Calculations on Al$_4$FeMn [P4/mmm] with r2SCAN yield a unit cell volume (6 atoms) of 79.98 Å³.